Task: estimate the r2SCAN result for sodium niobium sulfide (NaNbS$_2$) in P$\bar{6}$m2, No. 187.
Answer: volume of the unit cell (Z = 1) 71.99 Å³ and volume per atom 18.00 Å³

Task: estimate the PBEsol result for niobium palladium silicide (NbPd$_5$Si) in P4/mmm, No. 123.
Answer: cell volume (7 atoms) 105.0 Å³ and volume per atom 15.01 Å³

Task: estimate the r2SCAN result for CaCO$_3$ in P$\bar{1}$, No. 2.
Answer: conventional cell volume (10 atoms) 119.9 Å³

Q: What does HSE06 give for rhombohedral Al$_4$C$_3$?
A: The volume of the unit cell (hexagonal axes, 21 atoms) is 239.7 Å³ and the volume per atom is 11.42 Å³.

Task: estimate the r2SCAN result for the Sc-Zn compound Sc$_6$Zn$_5$ in Immm, No. 71.
Answer: cell volume 431.4 Å³ and number of formula units Z 2

Task: estimate the r2SCAN result for CaPd5Ge2 in Immm.
Answer: cell volume 276.6 Å³, number of atoms in the cell 16 and volume per atom 17.29 Å³

Task: estimate the vdW-DF2 result for 1T-TiTe$_2$.
Answer: conventional cell volume (3 atoms) 94.59 Å³ and volume per atom 31.53 Å³

Q: What does rev-vdW-DF2 give for GaBN$_2$ in P$\bar{6}$m2, No. 187?
A: The conventional cell volume (12 atoms) is 148.2 Å³ and the volume per atom is 12.35 Å³.

Q: What does PBEsol give for the Sc-Zn-Al compound Sc$_3$ZnAl$_2$ in P4/mmm, No. 123?
A: The cell volume (Z = 1) is 111.1 Å³ and the volume per atom is 18.52 Å³.

Q: What does PET-OMAD-S (machine-learned potential) give for Pd4Ag4AlGa in Cmmm?
A: The unit cell volume is 303.1 Å³ and the number of formula units Z is 2.

Q: What does r2SCAN give for magnesium cobalt phosphide (MgCo$_2$P$_2$) in I4/mmm, No. 139?
A: The unit-cell volume is 126.9 Å³ and the number of atoms in the cell is 10.

Q: What does r2SCAN give for sodium cobalt sulfide (NaCoS$_2$) in R$\bar{3}$m, No. 166?
A: The unit cell volume (hexagonal axes) is 193.2 Å³ and the number of formula units Z is 3.

Q: What does SevenNet-l3i5 (machine-learned potential) give for ZnMnTe2 in P312 (remark: not the ground state)?
A: The unit cell volume (Z = 3) is 290.0 Å³ and the volume per atom is 24.17 Å³.

Q: What does PET-OMat-S (machine-learned potential) give for nickel germanide (Ni$_2$Ge) in Pnma, No. 62?
A: The unit cell volume is 142.8 Å³ and the number of formula units Z is 4.

Task: estimate the r2SCAN result for calcium cadmium oxide (Ca$_3$CdO$_4$) in Pmmm, No. 47.
Answer: unit cell volume (8 atoms) 108.4 Å³ and volume per atom 13.55 Å³

Task: estimate the rSCAN result for zinc-blende ScN.
Answer: conventional cell volume (8 atoms) 115.8 Å³

Q: What does r2SCAN give for Ca$_2$BN in P2$_1$/c, No. 14?
A: The conventional cell volume is 302.6 Å³, the number of formula units Z is 4 and the volume per atom is 18.91 Å³.

Task: estimate the r2SCAN result for the Ti-Co-Ag compound Ti$_2$CoAg in I4/mmm, No. 139 (remark: doubtful).
Answer: unit cell volume 246.4 Å³, number of formula units Z 4 and volume per atom 15.40 Å³

Task: estimate the PBEsol result for LiAg2Ge in Fm-3m.
Answer: cell volume V 250.4 Å³ and number of formula units Z 4

Q: What does r2SCAN give for Sc6SbAs2S3 in C2/m?
A: The unit cell volume is 477.6 Å³ and the number of atoms in the cell is 24.

Q: What does r2SCAN give for CoPS in P2$_1$/c, No. 14?
A: The unit-cell volume is 161.4 Å³ and the number of atoms in the cell is 12.

Task: estimate the r2SCAN+rVV10 result for palladium titanium selenide (PdTi$_2$Se$_4$) in C2/m, No. 12.
Answer: unit-cell volume (Z = 2) 275.9 Å³

Q: What does HSE06 give for ordered Sc$_{0.5}$Al$_{0.5}$N in Pmc2$_1$, No. 26?
A: The conventional cell volume is 96.64 Å³ and the number of atoms in the cell is 8.

Q: What does TPSS give for molybdenum nitride (MoN) in P6$_3$/mmc, No. 194?
A: The unit-cell volume (Z = 4) is 80.86 Å³.

Q: What does LDA give for Cd4TeS3 in P-43m?
A: The unit cell volume is 211.8 Å³, the number of formula units Z is 1 and the volume per atom is 26.48 Å³.

Task: estimate the r2SCAN result for the Ru-Al-Co compound Ru$_3$AlCo$_3$ in R3m, No. 160 (remark: not the ground state; doubtful).
Answer: cell volume (hexagonal axes) 270.1 Å³, number of atoms in the cell 21 and volume per atom 12.86 Å³

Task: estimate the r2SCAN+rVV10 result for magnesium tantalum nitride (Mg$_5$Ta$_3$N$_8$) in R$\bar{3}$m, No. 166.
Answer: cell volume V (hexagonal axes, Z = 3) 493.9 Å³

Task: estimate the PET-OMat-S (machine-learned potential) result for the La-Cu-Al compound LaCu$_2$Al in P6$_3$/mmc, No. 194.
Answer: volume of the unit cell 158.3 Å³ and number of atoms in the cell 8

Q: What does PBE+D3(BJ) give for antifluorite Na$_2$Se?
A: The cell volume is 307.5 Å³, the number of atoms in the cell is 12 and the volume per atom is 25.63 Å³.

Q: What does r2SCAN+D3(BJ) give for aluminum telluride (AlTe) in P6$_3$/mmc, No. 194?
A: The cell volume V (Z = 2) is 116.6 Å³.

Q: What does r2SCAN+rVV10 give for iron silicide (FeSi$_2$) in C2/m, No. 12?
A: The cell volume V is 143.6 Å³, the number of formula units Z is 4 and the volume per atom is 11.97 Å³.

Q: What does LAK give for face-centered cubic Pb?
A: The unit-cell volume (4 atoms) is 140.3 Å³.